DFT results

Calculations on TiFe2Ga (space group Fm-3m) with r²SCAN (remark: doubtful) yield a magnetic moment per formula unit of 3.72 μB.
Calculations on Fe₃In₂ (space group R3̄m) with r²SCAN yield a magnetic moment per formula unit of 7.01 μB.